Crystal, Space group, System, Theory, γel [mJ/(mol K²)]
D0a MoNi3, -, -, PBEsol+DMFT, 10.228
Ag3CuRu2, Amm2, "biaxial ε∥ = -1.5%, (001) plane", PBEsol+DMFT, 43.218